First-principles data

Q: What does hybrid DFT (HSE06) give for tetragonal HfTe (hafnium telluride) (space group No. 109)?
A: The cell volume is 184.0 Å³ and the number of formula units Z is 4.

Q: What does DFT (r2SCAN) give for Ga5As4P (space group Imm2)?
A: The unit-cell volume is 444.4 Å³, the number of formula units Z is 2 and the volume per atom is 22.22 Å³.

Task: estimate the PBE+D3(BJ) result for trigonal GeSnS₃Se (space group No. 156).
Answer: unit cell volume 130.1 Å³ and number of formula units Z 1

Task: estimate the DFT (r2SCAN) result for tetragonal Ti₅PdIn₄ intermetallic (space group No. 123).
Answer: volume of the unit cell 183.3 Å³ and number of formula units Z 1

Task: estimate the DFT (r2SCAN) result for triclinic CsPbSe₃ (cesium lead selenide) (space group No. 2).
Answer: unit cell volume 387.0 Å³, number of atoms in the cell 10 and volume per atom 38.70 Å³

Task: estimate the DFT (PBE) result for α-Ga2O3 (space group R-3c).
Answer: unit cell volume (hexagonal axes, 30 atoms) 303.2 Å³

Task: estimate the DFT (PBEsol) result for orthorhombic Cu₂CdSiS₂Te₂ (space group No. 42).
Answer: conventional cell volume (Z = 4) 725.8 Å³ and volume per atom 22.68 Å³

Q: What does DFT (r2SCAN) give for orthorhombic Hf₃Pd₄Si₄ (hafnium palladium silicide) (space group No. 71)?
A: The cell volume (Z = 2) is 348.4 Å³.